Calculated properties

hexagonal Cr5Ge3C (P6_3/mcm) by r2SCAN meta-GGA -> magnetic polarization J 0.89 T, spin polarization at EF 72 %
tetragonal CrRh6Al (P4/mmm) by r2SCAN meta-GGA -> nearest-neighbour spacing d(Rh–Rh) 2.65 Å, NN Cr–Rh separation 2.66 Å, NN Rh–Al separation 2.68 Å
monoclinic SmS2 (samarium disulfide) (P2_1/c) by HSE06 hybrid DFT -> largest single-site spin moment (m_max) 4.945 μ_B
monoclinic CdReO4Cl (C2/m) by r2SCAN meta-GGA -> main component Vzz of the EFG tensor at Cd 5.25 ×10²¹ V/m², η of the EFG at Cd 0.39, main component Vzz of the EFG tensor at Re 2.26 ×10²¹ V/m², η of the EFG at Re 0.77, Re quadrupolar coupling constant CQ (absolute value) 106 MHz, highest NQR transition frequency for Re 29.1 MHz
hexagonal LaPdPb (P6_3mc) by rev-vdW-DF2 -> lowest zone-center optical phonon frequency (negative if imaginary) -26.91 1/cm
Na2Se (111)/ScCl3 (0001) interface by r2SCAN+rVV10 -> W_sep 0.18 J/m2, shortest interfacial contact distance 2.92 Å, interface dipole potential -0.30 eV
rhombohedral HoAl3(BO3)4 (holmium aluminum borate) (R32), holes in the valence band by HSE06 hybrid DFT (remark: The holes are so heavy that they may hop rather than move in bands, which the calculation assumes) -> thermopower S with 1e+18 carriers/cm³ at 300 K 830 μV K⁻¹, thermopower S with 1e+19 carriers/cm³ at 300 K 632 μV K⁻¹, thermopower S with 1e+20 carriers/cm³ at 300 K 434 μV K⁻¹, thermopower S with 1e+21 carriers/cm³ at 300 K 235 μV K⁻¹
orthorhombic ScO (scandium monoxide) (Pmmn) by r2SCAN meta-GGA -> ωp 2.29 eV, rms Fermi velocity ⟨v_F²⟩^(1/2) 3.72 ×10⁵ m/s, ρλ 35.1 ×10⁻¹⁶ Ω m², minimum plasma frequency 1.53 eV, ħω_p (max) 2.81 eV, ρλ product along the best axis 23.2 ×10⁻¹⁶ Ω m²
AgCu2PS4 (Pmn21), N on S's site, site 2a at 0 0.13 0.59 by HSE06 hybrid DFT (remark: further charges may be stable) -> (0/-1) acceptor level above the valence band 0.44 eV, (0/-1) acceptor level below the conduction band 1.98 eV
rhombohedral Nb2O3 (niobium(III) oxide) (R-3) by r2SCAN meta-GGA -> average phonon frequency 359 1/cm, Debye temperature from the mean lattice vibrational frequency 689 K, largest frequency gap in the phonon band structure 34 1/cm, zero-point energy 66.8 meV per atom, gravimetric heat capacity at constant volume (298 K) 0.411 J/g·K
orthorhombic Pd3Au4Bi (Immm) by r2SCAN meta-GGA -> ε1 at 633 nm -6.7, dielectric loss factor ε″ at 633 nm wavelength 15
melt-quenched amorphous Si0.3636N0.1818O0.4545, N interstitial, mean value for the sites sampled by HSE06 hybrid DFT (remark: this method missed its lab check in oxides; a learned potential made the glass; HSE06 spreads holes too much in silica; often inside a band) -> vertical (Franck–Condon) 0 → +1 transition level above the VBM -0.25 eV, E_CBM − ε_vert(0→+1) 5.78 eV
CdO (100)/cubic LaAlO3 (100) stack by r2SCAN+rVV10 with HSE06 band edges -> barrier height for holes going from CdO to LaAlO3 -0.208 eV, barrier height for electrons going from LaAlO3 to CdO -4.20 eV
monoclinic BaF4 (P2_1/m) by r2SCAN meta-GGA -> main component Vzz of the EFG tensor at Ba -1.97 ×10²¹ V/m², η of the EFG at Ba 0.02, Ba quadrupolar coupling constant CQ (absolute value) 11.3 MHz, highest NQR transition frequency for Ba 5.64 MHz
rhombohedral LuInB2O6 (R-3) by DFT (PBEsol) -> θD from the mean sound velocity 501.0 K
MgCd4Te5 (I-4m2) by r2SCAN and r2SCAN+rVV10 -> maximum Pockels coefficient r_max 5.58 pm/V, maximum electro-optic figure of merit n³r 99.8 pm/V, maximum electro-optic figure of merit n³r/ε (ε along the field) 10.3 pm/V